Computed values

We ran HSE06 on B3 In1 N4 [Pm, no. 6] and found that its lowest optical phonon frequency at Γ (imaginary shown as negative) is 146.6 cm^-1.
We ran optB86b-vdW on Ta4AlC3 MAX phase and found that its isotropic modulus of rigidity is 152 GPa, its E_iso is 377 GPa, its Poisson coefficient ν in the isotropic approximation is 0.244, its elastic tensor component C11 is 464 GPa, its elastic tensor component C12 is 137 GPa and its elastic tensor component C13 is 146 GPa. Measurements on it find a shear modulus of 132 GPa (β, 413 MAX phase), a Young's modulus of 324 GPa (β, 413 MAX phase) and a Poisson's ratio of 0.23 (β).